Computed values

formula  symmetry  theory  conventional cell volume (hexagonal axes) [Å³]  number of atoms in the cell
MgZr2Te3  R-3m  r2SCAN  448.9  18